{"formula": "Cd11Np", "sg": "Pm-3m", "xc": "r²SCAN", "net magnetic moment μ [μB/atom]": 0.00}
{"formula": "WC-type ZrSe", "xc": "r²SCAN", "net magnetic moment μ [μB/atom]": 0.00}
{"formula": "Ni2Pd7Sb", "sg": "P4/nmm", "xc": "r²SCAN", "remark": "the magnetic order is undecided", "net magnetic moment μ [μB/atom]": 0.26}
{"formula": "GaRu2V2", "sg": "Cmcm", "xc": "r²SCAN", "net magnetic moment μ [μB/atom]": 0.00}
{"formula": "Co2Pt3Ni2", "sg": "I4mm", "case": "-1.2% uniaxial strain along [110]", "xc": "PBEsol", "net magnetic moment μ [μB/atom]": 0.84}
{"formula": "V31YC32", "sg": "Pm-3m", "xc": "r²SCAN", "net magnetic moment μ [μB/atom]": 0.01}
{"formula": "Ba2IrO4", "sg": "P4/mmm", "xc": "r²SCAN", "net magnetic moment μ [μB/atom]": 0.00}
{"formula": "Al2In4S9", "sg": "P2_1", "xc": "r²SCAN+rVV10", "net magnetic moment μ [μB/atom]": 0.00}
{"formula": "FeLiSi2O6", "sg": "C2/c", "case": "(1 1 0) slab, 12.6 Å slab", "xc": "HLE16", "remark": "not the ground state", "net magnetic moment μ [μB/atom]": 0.50}
{"formula": "Au2V", "sg": "P6/mmm", "case": "using the NbAu2 cell parameters", "xc": "PBEsol", "remark": "doubtful: a missing or small moment may come from starting with too little spin, or none", "net magnetic moment μ [μB/atom]": 0.00}
{"formula": "K2NaI2", "sg": "P4/nmm", "xc": "rev-vdW-DF2", "net magnetic moment μ [μB/atom]": 0.00}
{"formula": "CoPt2Pd3", "sg": "R32", "xc": "r²SCAN", "net magnetic moment μ [μB/atom]": 0.68}
{"formula": "Np2PH2Te", "sg": "P-3m1", "xc": "r²SCAN", "net magnetic moment μ [μB/atom]": 0.00}
{"formula": "PdHf2", "sg": "I4/mmm", "xc": "r²SCAN", "net magnetic moment μ [μB/atom]": 0.00}
{"formula": "CrZrP", "sg": "I4/mmm", "xc": "r²SCAN", "net magnetic moment μ [μB/atom]": 0.00}
{"formula": "Fe4YGe2", "sg": "Pnnm", "xc": "r²SCAN", "net magnetic moment μ [μB/atom]": 1.40}
{"formula": "Hf2MoO6", "sg": "P-1", "xc": "r²SCAN+U", "net magnetic moment μ [μB/atom]": 0.22}
{"formula": "Cu2Pd3Mn", "sg": "Cmmm", "xc": "r²SCAN", "net magnetic moment μ [μB/atom]": 0.00}
{"formula": "Co2Ru3Nb", "sg": "P-6m2", "xc": "rMS-RPBEl", "net magnetic moment μ [μB/atom]": 0.45}
{"formula": "Ti2Au3", "sg": "P4/nmm", "xc": "r²SCAN", "net magnetic moment μ [μB/atom]": 0.00}
{"formula": "CoGe", "sg": "C2/m", "xc": "r²SCAN", "net magnetic moment μ [μB/atom]": 0.00}
{"formula": "PuPa2K2Te6", "sg": "C2/m", "xc": "r²SCAN+rVV10", "net magnetic moment μ [μB/atom]": 0.73}
{"formula": "Cr11VTa4Ti2", "sg": "P-3m1", "xc": "r²SCAN", "net magnetic moment μ [μB/atom]": 0.00}
{"formula": "ScMgTe2", "sg": "Pmma", "xc": "r²SCAN", "net magnetic moment μ [μB/atom]": 0.00}
{"formula": "CaSc2Si2", "sg": "Pmmn", "xc": "r²SCAN", "net magnetic moment μ [μB/atom]": 0.00}
{"formula": "Mn2Co2Si3PN8", "sg": "P-4", "xc": "r²SCAN", "net magnetic moment μ [μB/atom]": 0.00}
{"formula": "KGe2N3", "sg": "Cmc2_1", "xc": "HSE06", "net magnetic moment μ [μB/atom]": 0.00}
{"formula": "Sc3BiO6", "sg": "P2_12_12_1", "xc": "r²SCAN+rVV10", "net magnetic moment μ [μB/atom]": 0.00}
{"formula": "BiInSe2", "sg": "R-3m", "xc": "r²SCAN", "net magnetic moment μ [μB/atom]": 0.00}
{"formula": "Ti2PbO5", "sg": "Pmmn", "xc": "HSE06", "net magnetic moment μ [μB/atom]": 0.00}
{"formula": "Mn2CuGeO6", "sg": "R3", "xc": "r²SCAN", "net magnetic moment μ [μB/atom]": 0.70}
{"formula": "Pb2ZnFeO6", "sg": "R3", "xc": "r²SCAN+U", "net magnetic moment μ [μB/atom]": 0.00}